{"compound": "GaB2P3", "space_group": "P3m1", "method": "DFT-PBEsol", "lowest optical phonon at the zone centre (negative if imaginary) [cm⁻¹]": 103.2}